SmThN2 [R-3m, rhombohedral], gap: HSE06 by Meep, on PBEsol -> mask's difference in best focus between two pitches 6.7 nm, contrast of the mask's dense lines 98.8 %
Hf3ZrO [P-1, triclinic], gap: HSE06 by Meep, on r²SCAN -> mask's difference in best focus between two pitches 7.9 nm, contrast of the mask's dense lines 94.8 %
As8Se3 [R-3m], gap: HSE06 by Meep, on r²SCAN+D4 -> mask's difference in best focus between two pitches 15.6 nm, contrast of the mask's dense lines 92.3 %